Simulation summary

rock-salt lead selenide, +4.5% uniaxial strain parallel to [001]; GFN1-xTB (tight binding); E_strained − E_unstrained: 40.44 meV per atom; uniaxial stress (+ tensile, − compressive): 10.13 GPa
zinc-blende GaSb (space group F-43m), +3% uniaxial strain along [001]; r2SCAN+rVV10; E_strained − E_unstrained: 4.978 meV per atom; uniaxial stress (+ tensile, − compressive): 1.993 GPa
FeCoNi (space group Amm2), -3% biaxial strain in the (001) plane; EAM (force field); E_strained − E_unstrained: 15.60 meV per atom; average in-plane stress (σxx + σyy)/2 (tensile > 0): -7.749 GPa
InGaP2 (space group P3m1), shear strain of +5.4% between the [1-100] and [11-20] directions; PET-OMat-S (machine-learned potential); E_strained − E_unstrained: 7.463 meV per atom; shear component of the stress tensor: 1.937 GPa
In2GaAlO6 (space group R3), -0.8% (0001) biaxial strain; MACE-MPA-0 (machine-learned potential); E_strained − E_unstrained: 1.695 meV per atom; average in-plane stress (σxx + σyy)/2 (tensile > 0): -3.066 GPa
strontiofluorite (strontium fluoride), -1.6% (001) biaxial strain; GGA-PBEsol; E_strained − E_unstrained: 4.122 meV per atom; average in-plane stress (σxx + σyy)/2 (tensile > 0): -2.272 GPa
SrSnNbTiO6 (space group F-43m), (001) biaxial strain, ε∥ = +1.5%, ε⊥ = 0; PET-OMAD-S (machine-learned potential); E_strained − E_unstrained: 7.214 meV per atom; average in-plane stress (σxx + σyy)/2 (tensile > 0): 5.954 GPa
B2 PdCu (space group Pm-3m), +1.5% biaxial strain in the (110) plane; MEAM (force field); E_strained − E_unstrained: 4.124 meV per atom; average in-plane stress (σxx + σyy)/2 (tensile > 0): 3.317 GPa